First-principles data

HSE predicts that a Ge vacancy defect in MgGa$_2$GeN$_4$ (space group I$\bar{4}$2m) (remark: further charges may be stable) has an ε(2−/3−) − E$_v$ of 3.34 eV and an E$_c$ − ε(2−/3−) of 0.09 eV.
r²SCAN+rVV10 with HSE06 band edges gives a La-on-Ba substitution in Ba$_2$YGaTe$_5$ (space group Cmc2$_1$) (site 4a: 0 0.13 0.36) an ε(+/0) − E$_v$ of 1.06 eV and an E$_c$ − ε(+/0) of 0.02 eV.
HSE gives N on Se's site in SrCu2GeSe4 (space group Ama2) (site 4b at 0.25 0.05 0.25) (remark: further charges may be stable) an ε(0/−) − E$_v$ of 0.31 eV and an E$_c$ − ε(0/−) of 1.39 eV.
r²SCAN with HSE06 band edges predicts that substitutional Cu in diamond-cubic Ge (space group Fd$\bar{3}$m) (remark: further charges may be stable) has an ε(0/−) − E$_v$ of 0.01 eV, an E$_c$ − ε(0/−) of 0.75 eV, an ε(−/2−) − E$_v$ of 0.29 eV and an E$_c$ − ε(−/2−) of 0.47 eV. In the lab, Ge (Fd-3m) shows a defect level above the valence band of 0.037 eV (for Cu, acceptor, substitutional, 0/- transition, DLTS), a defect level below the conduction band of 0.26 eV (for Cu, acceptor), a defect level above the valence band of 0.33 eV (for Cu, acceptor, second of three levels) and a defect level below the conduction band of 0.26 eV (for Cu, substitutional acceptor, 2-/3-, Hall vs temperature).
DD-RSH-CAM gives an O vacancy defect in Sr$_6$SnO$_8$ (space group Fm$\bar{3}$m) (Wyckoff position 24e at (0.21, 0, 0)) (remark: further charges may be stable) an ε(2+/+) − E$_v$ of 3.68 eV, an E$_c$ − ε(2+/+) of 2.01 eV, an ε(+/0) − E$_v$ of 4.10 eV and an E$_c$ − ε(+/0) of 1.59 eV.
HSE predicts that Cu vacancy in La3CuSnSe7 (space group P63) (remark: further charges may be stable) has an ε(+/−) − E$_v$ of 0.22 eV and an E$_c$ − ε(+/−) of 1.96 eV.
DD-RSH-CAM predicts that H at an interstitial site in AuAlTe$_2$ (space group P4$_2$/m) has an ε(+/0) − E$_v$ of 1.55 eV, an E$_c$ − ε(+/0) of 1.26 eV, an ε(0/−) − E$_v$ of 1.56 eV and an E$_c$ − ε(0/−) of 1.25 eV.
HSE predicts that an O interstitial in Bi$_2$(SeO$_3$)$_3$ (space group P2$_1$/c) (remark: further charges may be stable) has an ε(0/2−) − E$_v$ of 2.80 eV and an E$_c$ − ε(0/2−) of 1.98 eV.